Calculated properties

At the r2SCAN with HSE06's shift level, amorphous Ge12Sb11Te72Se5 (remark: a learned potential made the glass) shows a real part of the refractive index at 1550 nm of 4.672.
According to mBEEF, SrPbPBr (space group R3m) (+1% uniaxial deformation along [1-100]) has an electron band mass of 0.31 m0.
At the r²SCAN level, GaAsO4 (space group I4_1md) shows a m_e* (∥ ab) of 0.28 m0 and an electron effective mass along the c axis of 0.26 m0.
According to r2SCAN + spin-orbit coupling, holes in LiGa(NH2)4 (space group P21) has a maximum S²σ/τ at 300 K of 6.7 ×10¹⁰ W/(m K² s), a maximum S²σ/τ at 600 K of 11 ×10¹⁰ W/(m K² s) and a maximum S²σ/τ at 900 K of 12 ×10¹⁰ W/(m K² s).
According to r²SCAN, RuCr2V3 (space group P4/mmm) has an unscreened free-electron (Drude) plasma energy of 4.86 eV, a minimum unscreened plasma energy over polarizations of 4.36 eV, a lowest-energy plasmon of 10.49 eV, an α_s (opaque sample) of 40 %, a T_vis of a 10 nm film of 10 % and a width of the photon-energy range with hyperbolic dispersion of 0.00 eV.
At the HSE06 + spin-orbit coupling level, holes in the valence band of SnSr2F8 (space group C2/m) shows a maximum S²σ/τ at 300 K of 17 ×10¹⁰ W/(m K² s), a maximum S²σ/τ at 600 K of 18 ×10¹⁰ W/(m K² s) and a maximum S²σ/τ at 900 K of 19 ×10¹⁰ W/(m K² s).
According to r²SCAN, AlPt5P (space group P4/mmm) has a n(Pt 5d) per atom summed over filled states of 8.9, an occupied Pt 5d band center relative to the Fermi level of -3.97 eV, a n(Al 3p) per atom summed over filled states of 2.1, an occupied Al 3p band center relative to the Fermi level of -5.28 eV, a n(P 3p) per atom summed over filled states of 3.5 and an occupied P 3p band center relative to the Fermi level of -6.50 eV.
According to r2SCAN+rVV10, La2AgAlSe5 (space group Cmc21) has an electron effective mass along a of 0.48 m0, an electron effective mass along the c axis of 1.6 m0 and an electron effective mass m_e* along the b direction of 7.0 m0.